Calculated properties

Q: What does DFT (r2SCAN) give for δ-WN [P-6m2]?
A: The volume of the unit cell (2 atoms) is 20.36 Å³.

Task: estimate the DFT (r2SCAN) result for monoclinic Fe1 Mn1 O6 Y2 [P2_1/c].
Answer: unit-cell volume (20 atoms) 223.8 Å³

Q: What does PET-MAD-S 1.6 (machine-learned potential) give for trigonal O6 Ra1 Sb2 [P-31m]?
A: The volume of the unit cell is 148.1 Å³ and the number of atoms in the cell is 9.

Q: What does DFT (PBEsol) give for tetragonal Au4 In1 Ni1 [P4/mmm]?
A: The volume of the conventional unit cell (6 atoms) is 99.53 Å³.

Q: What does DFT (PBEsol) give for hexagonal Ag1 Co3 [P-6m2]?
A: The cell volume is 48.30 Å³, the number of atoms in the cell is 4 and the volume per atom is 12.07 Å³.

Task: estimate the DFT (PBE) result for tetragonal ordered Zr0.5Ti0.5O2 [P4/mmm].
Answer: cell volume (6 atoms) 61.87 Å³

Task: estimate the DFT (r2SCAN) result for rhombohedral C2 Si1 Zr1 [R3m].
Answer: unit cell volume (hexagonal axes, 12 atoms) 160.2 Å³

Q: What does r²SCAN+D3(BJ) give for triclinic Al1 In2 Se3 [P1]?
A: The unit cell volume (Z = 2) is 334.8 Å³.

Task: estimate the DFT (r2SCAN) result for B2 LaMg [Pm-3m].
Answer: conventional cell volume (Z = 1) 63.16 Å³ and volume per atom 31.58 Å³

Q: What does rev-vdW-DF2 give for tetragonal Nb3 Se2 [I4/mmm]?
A: The cell volume (Z = 2) is 194.8 Å³ and the volume per atom is 19.48 Å³.

Task: estimate the DFT (r2SCAN) result for tetragonal Au3 Mn2 Si1 [P4/nmm].
Answer: unit cell volume 194.5 Å³ and number of atoms in the cell 12

Q: What does r²SCAN+rVV10 give for Fe2CoPt [Fm-3m]?
A: The volume of the conventional unit cell is 205.3 Å³ and the number of formula units Z is 4.

Q: What does DFT (r2SCAN) give for monoclinic B2 O6 Rb1 V1 [P2_1/c]?
A: The unit-cell volume is 616.8 Å³ and the number of atoms in the cell is 40.

Task: estimate the DFT (LDA) result for cubic Ir1 Si1 [P2_13].
Answer: cell volume (8 atoms) 105.0 Å³

Task: estimate the DFT (LDA) result for B1 PbSe.
Answer: cell volume V 219.4 Å³, number of atoms in the cell 8 and volume per atom 27.42 Å³

Task: estimate the r²SCAN+rVV10 result for rhombohedral Ag1 F6 Rh1 [R-3].
Answer: unit cell volume (hexagonal axes, 24 atoms) 306.7 Å³